DFT-r2SCAN gives tetragonal Al₅Pd₄Rh (space group P4/mmm) a cell volume per atom of 14.0 Å³/atom. PBE0 gives Li2ZnF4 (space group P4122) a cell volume per atom of 10.4 Å³/atom. DFT-r2SCAN gives rhombohedral UCd₂PbO₆ (space group R3̄) a cell volume per atom of 15.5 Å³/atom. r²SCAN+D3(BJ) gives HfSnPtSe6 (space group R3) (at 4 GPa) a cell volume per atom of 22.5 Å³/atom. DFT-HSE06 gives hexagonal NaBrF₂ (space group P6₃/mmc) a cell volume per atom of 18.6 Å³/atom. PET-MAD-S 1.6+D3(BJ) (machine-learned potential) gives monoclinic HgCdMgSe₃ (space group Cm) a cell volume per atom of 27.8 Å³/atom. r²SCAN+D3(BJ) gives rhombohedral COTe (space group R3m) (+1% [112̄0] uniaxial strain) a cell volume per atom of 27.6 Å³/atom. DFT-r2SCAN predicts that orthorhombic AlSc₃Se₆ (space group Cmc2₁) has a cell volume per atom of 23.1 Å³/atom. AM05 gives tetragonal AlCrY₂O₆ (space group P4/mmm) (remark: not the ground state) a cell volume per atom of 10.4 Å³/atom. DFT-r2SCAN gives orthorhombic IrCo₅W₂ (space group Amm2) a cell volume per atom of 12.1 Å³/atom. DFT-PBEsol predicts that PtN2 (space group Pa-3) (-1% biaxial strain in the (111) plane) has a cell volume per atom of 9.1 Å³/atom. DFT-PBEsol predicts that hexagonal GaAgSc (space group P6̄m2) has a cell volume per atom of 17.9 Å³/atom.